{"formula": "beta′-CdAg", "case": "+1.2% [111] uniaxial strain", "xc": "r²SCAN", "unit-cell parameter a [Å]": 3.349, "crystal density [g/cc]": 9.739, "mean NN distance [Å]": 2.890, "d_min(Ag–first shell) [Å]": 2.890, "longest Ag bond length in the first coordination shell [Å]": 2.931, "average Poisson strain [%]": -0.372, "expt.": "unstrained CdAg (β', CsCl type, Pm-3m): a = 3.33 Å (298 K)"}
{"formula": "Na–S in Al32In4N36", "xc": "VASP (PBE+U)", "defect level (VBM = 0) [eV]": 1.560, "log₁₀ of the hole capture coefficient Cp [cm³/s]": -9.72, "DLTS signal peak temperature Tp [K]": 799, "Cn,rad [10⁻¹³ cm³/s]": 0.0724}
{"formula": "Al2CaAs2", "sg": "P6_3/mmc", "xc": "r2SCAN+rVV10", "net magnetization [μ_B/atom]": 0.00}
{"formula": "zinc-blende aluminum arsenide", "xc": "GW (G₀W₀@PBEsol)", "calculated band gap [eV]": 1.98, "expt.": "band gap = 2.17 eV (298 K)"}
{"formula": "Ir2Mn6N", "sg": "P4/mmm", "xc": "r²SCAN", "E_hull (compound itself excluded from the hull) [meV atom⁻¹]": 5, "DOS at EF [per eV per atom]": 0.39}
{"formula": "Ti Σ7(21-30) grain boundary with Ni", "xc": "Our DFT code (PBE)", "interfacial energy of the grain boundary [J m-2]": 0.228, "solute segregation energy [eV per solute]": -0.911, "energy of segregation of the least tightly bound solute [eV]": -0.911, "GB excess volume [Å]": 0.289}
{"formula": "Rh3ThB", "sg": "Pm-3m", "xc": "r²SCAN", "crystal density [g/cc]": 11.91, "cohesive energy per atom [eV/atom]": 6.62, "DOS at EF [per eV per atom]": 0.078}
{"formula": "Al4Cu", "sg": "I4/m", "xc": "LDA", "calculated band gap [eV]": 0.00}
{"formula": "HfCu2Br6", "sg": "R-3", "xc": "r2SCAN+rVV10", "ΔEf [eV/atom]": -0.99}
{"formula": "copper(II) bromide (CuBr2)", "sg": "Pbca", "xc": "r2SCAN+rVV10", "calculated band gap [eV]": 0.27}
{"formula": "Hg2Th", "sg": "P6/mmm", "xc": "PBEsol", "crystal density [g/cc]": 14.54, "DOS at EF [per eV per atom]": 0.65}
{"formula": "cubic strontium chloride", "xc": "r2SCAN+rVV10", "ΔEf [eV/atom]": -2.92, "expt.": "formation enthalpy = -828.9 kJ/mol (cubic, 298 K)"}